{"formula": "V2MoCr", "sg": "F-43m", "xc": "r2SCAN", "unit-cell volume (Z = 4) [Å³]": 212.2, "volume per atom [Å³]": 13.26}
{"formula": "AgIn4AlSe8", "sg": "P-42m", "xc": "r²SCAN+rVV10", "unit-cell volume [Å³]": 387.2, "number of formula units Z": 1}
{"formula": "Zr3Ti2NbN6", "sg": "C2/m", "xc": "SevenNet-0 (machine-learned potential)", "unit-cell volume [Å³]": 271.8, "number of atoms in the cell": 24, "volume per atom [Å³]": 11.33}
{"formula": "Ti2VO4", "sg": "Fdd2", "xc": "r²SCAN+U+rVV10", "unit-cell volume (56 atoms) [Å³]": 589.1, "volume per atom [Å³]": 10.52}
{"formula": "Sc2Se2Te", "sg": "Immm", "xc": "PBEsol", "unit-cell volume (10 atoms) [Å³]": 258.1}
{"formula": "beta-bismuth trifluoride", "xc": "r2SCAN", "unit-cell volume (16 atoms) [Å³]": 212.3}
{"formula": "Hg3SSe2", "sg": "P3m1", "xc": "LDA", "unit-cell volume [Å³]": 322.3, "number of atoms in the cell": 12, "volume per atom [Å³]": 26.85}
{"formula": "In2SbI", "sg": "P63mc", "xc": "PET-OMat-S+D3(BJ) (machine-learned potential)", "unit-cell volume (Z = 2) [Å³]": 320.3}
{"formula": "Ga5SbAs2Se3", "sg": "Pmm2", "xc": "PET-OMAD-S (machine-learned potential)", "unit-cell volume (Z = 1) [Å³]": 273.4, "volume per atom [Å³]": 24.86}
{"formula": "MnAgGa2Te4", "sg": "I-42m", "xc": "HSE06", "unit-cell volume (16 atoms) [Å³]": 511.3, "volume per atom [Å³]": 31.96}
{"formula": "CeB5C", "sg": "P4mm", "xc": "MACE-MPA-0 (machine-learned potential)", "unit-cell volume (7 atoms) [Å³]": 66.60, "volume per atom [Å³]": 9.515}
{"formula": "Ca2MnTaO6", "sg": "P-1", "xc": "r²SCAN+U", "unit-cell volume [Å³]": 117.9, "number of formula units Z": 1, "volume per atom [Å³]": 11.79}
{"formula": "CsAg2Sb", "sg": "I4_1/amd", "xc": "r2SCAN", "unit-cell volume (Z = 4) [Å³]": 625.0}
{"formula": "Sr4SnSiO8", "sg": "F222", "xc": "MACE-MPA-0 (machine-learned potential)", "unit-cell volume [Å³]": 952.3, "number of formula units Z": 4, "volume per atom [Å³]": 17.01}
{"formula": "Ti3Ni2", "sg": "P-3m1", "xc": "SevenNet-l3i5 (machine-learned potential)", "unit-cell volume [Å³]": 78.05, "number of atoms in the cell": 5}
{"formula": "CdZnS2", "sg": "P3m1", "xc": "r²SCAN+D4", "unit-cell volume [Å³]": 88.76, "number of formula units Z": 1}